r²SCAN gives Ba₂SrNbO₆ (space group P2₁/c) an energy above the convex hull of 90 meV/atom, a cohesive energy per atom of 5.84 eV atom⁻¹, an electronic DOS g(EF) of 0.39 per eV per atom, a band-structure Sommerfeld coefficient γ_band of 9.2 mJ/(mol K²) and a mass density of 5.57 g/cm³.
r²SCAN predicts that Hf₂ZrB₆ (space group P6/mmm) has an energy above the convex hull of 0.0 meV/atom, a cohesive energy per atom of 7.24 eV atom⁻¹, an electronic DOS g(EF) of 0.09 per eV per atom, a band-structure Sommerfeld coefficient γ_band of 1.89 mJ/(mol K²), a mass density of 9.45 g/cm³ and a ΔEf with SOC of -1.068 eV atom⁻¹.
r²SCAN predicts that Zr2Cu4Zn5 (space group Fmmm) has an energy above the convex hull of 78 meV/atom, a cohesive energy per atom of 3.29 eV atom⁻¹, an electronic DOS g(EF) of 0.27 per eV per atom, a band-structure Sommerfeld coefficient γ_band of 7.0 mJ/(mol K²) and a mass density of 7.58 g/cm³.
r²SCAN gives Zn₃GaAl (space group P6₃mc) an energy above the convex hull of 61 meV/atom, a cohesive energy per atom of 2.11 eV atom⁻¹, an electronic DOS g(EF) of 0.29 per eV per atom, a band-structure Sommerfeld coefficient γ_band of 3.35 mJ/(mol K²) and a mass density of 6.35 g/cm³.
r²SCAN gives Eu₄AmO(BO₃)₃ (space group Cm) an energy above the convex hull of 2 meV/atom, a cohesive energy per atom of 6.28 eV atom⁻¹, an electronic DOS g(EF) of 0.81 per eV per atom, a band-structure Sommerfeld coefficient γ_band of 34.2 mJ/(mol K²), a mass density of 6.77 g/cm³ and a ΔEf with SOC of -3.064 eV atom⁻¹.
r²SCAN gives La₃Pt₅Al₆ (space group Pmmn) an energy above the convex hull of 61 meV/atom, a cohesive energy per atom of 5.51 eV atom⁻¹, an electronic DOS g(EF) of 0.53 per eV per atom, a band-structure Sommerfeld coefficient γ_band of 17.4 mJ/(mol K²), a mass density of 9.53 g/cm³ and a ΔEf with SOC of -1.095 eV atom⁻¹.
r²SCAN gives Mg8Al3 (space group P-1) an energy above the convex hull of 35 meV/atom, a cohesive energy per atom of 2.20 eV atom⁻¹, an electronic DOS g(EF) of 0.35 per eV per atom, a band-structure Sommerfeld coefficient γ_band of 9.0 mJ/(mol K²) and a mass density of 1.97 g/cm³.
r²SCAN gives Rh₆CuZn (space group C2/m) an energy above the convex hull of 21 meV/atom, a cohesive energy per atom of 4.84 eV atom⁻¹, an electronic DOS g(EF) of 0.79 per eV per atom, a band-structure Sommerfeld coefficient γ_band of 14.88 mJ/(mol K²) and a mass density of 11.55 g/cm³.
r²SCAN predicts that Li₇Cu₆O₁₂ (space group P1̄) has an energy above the convex hull of 42 meV/atom, a cohesive energy per atom of 4.03 eV atom⁻¹, an electronic DOS g(EF) of 0.17 per eV per atom, a band-structure Sommerfeld coefficient γ_band of 10.0 mJ/(mol K²) and a mass density of 4.06 g/cm³.
r²SCAN+rVV10 predicts that InHF (space group C2/m) has an energy above the convex hull of 79 meV/atom, a cohesive energy per atom of 3.14 eV atom⁻¹, an electronic DOS g(EF) of 0.06 per eV per atom, a band-structure Sommerfeld coefficient γ_band of 0.45 mJ/(mol K²) and a mass density of 4.82 g/cm³.
r²SCAN+rVV10 gives La₅AsP₄ (space group Immm) an energy above the convex hull of 2 meV/atom, a cohesive energy per atom of 5.66 eV atom⁻¹, an electronic DOS g(EF) of 0.018 per eV per atom, a band-structure Sommerfeld coefficient γ_band of 0.4 mJ/(mol K²) and a mass density of 5.29 g/cm³.
r²SCAN predicts that SrMg₄Sn₃ (space group P4/mmm) has an energy above the convex hull of 3 meV/atom, a cohesive energy per atom of 2.71 eV atom⁻¹, an electronic DOS g(EF) of 0.11 per eV per atom, a band-structure Sommerfeld coefficient γ_band of 2.16 mJ/(mol K²), a mass density of 4.12 g/cm³ and a ΔEf with SOC of -0.413 eV atom⁻¹.
r²SCAN gives LuNi2Si2 (space group I4/mmm) an energy above the convex hull of 0.0 meV/atom, a cohesive energy per atom of 5.44 eV atom⁻¹, an electronic DOS g(EF) of 0.60 per eV per atom, a band-structure Sommerfeld coefficient γ_band of 7.05 mJ/(mol K²) and a mass density of 8.12 g/cm³.
r²SCAN gives SrAu₃Ge (space group P4/nmm) an energy above the convex hull of 0.0 meV/atom, a cohesive energy per atom of 3.74 eV atom⁻¹, an electronic DOS g(EF) of 0.43 per eV per atom, a band-structure Sommerfeld coefficient γ_band of 5.05 mJ/(mol K²), a mass density of 11.27 g/cm³ and a ΔEf with SOC of -0.558 eV atom⁻¹.
r²SCAN predicts that Sc3Ni2Zn4 (space group C2/m) has an energy above the convex hull of 53 meV/atom, a cohesive energy per atom of 3.43 eV atom⁻¹, an electronic DOS g(EF) of 0.57 per eV per atom, a band-structure Sommerfeld coefficient γ_band of 12.06 mJ/(mol K²) and a mass density of 5.96 g/cm³.
r²SCAN predicts that Ni8GeSi2 (space group Immm) has an energy above the convex hull of 32 meV/atom, a cohesive energy per atom of 4.95 eV atom⁻¹, an electronic DOS g(EF) of 0.42 per eV per atom, a band-structure Sommerfeld coefficient γ_band of 11.0 mJ/(mol K²) and a mass density of 8.18 g/cm³.